## delta-MoN (P6₃mc)
rev-vdW-DF2 results
unit-cell volume (Z = 8): 160.3 Å³

## triclinic Si₅Ge₃ (P1)
PBEsol results
unit-cell volume: 151.3 Å³
number of formula units Z: 1

## hexagonal Ti₃Nb₂Al₃ (P6₃/mcm)
PET-OMAD-S (machine-learned potential) results
unit-cell volume: 272.1 Å³
number of atoms in the cell: 16

## triclinic Mg₅Al₆O₁₄ (P1)
r2SCAN results
unit-cell volume (Z = 2): 468.0 Å³

## monoclinic MgUZr₂₂O₂₄N₁₆ (Pm)
r²SCANh results
unit-cell volume (Z = 1): 912.6 Å³

## trigonal Mg₂Au₃Ga (P3̄m1)
r2SCAN results
unit-cell volume (12 atoms): 206.0 Å³
volume per atom: 17.17 Å³

## hexagonal MoRu₇ (P6̄m2)
r²SCAN+D3(BJ) results
unit-cell volume: 108.8 Å³
number of atoms in the cell: 8

## TiOsCoGa (F-43m)
vdW-DF3-opt2 results
unit-cell volume: 211.4 Å³
number of atoms in the cell: 16
volume per atom: 13.21 Å³

## monoclinic CuF₂
r²SCAN+U results
unit-cell volume: 68.52 Å³
number of atoms in the cell: 6
volume per atom: 11.42 Å³

## orthorhombic Fe₅Pt₄Ni (Pmmm)
EAM (force field) results
unit-cell volume (Z = 1): 124.7 Å³
volume per atom: 12.47 Å³

## CuPt-type In₀.₅Ga₀.₅As
LDA results
unit-cell volume (hexagonal axes, 12 atoms): 299.0 Å³

## Gd2S3-type Sc₂O₃
PET-MAD-S 1.6 (machine-learned potential) results
unit-cell volume: 207.3 Å³
number of formula units Z: 4
volume per atom: 10.37 Å³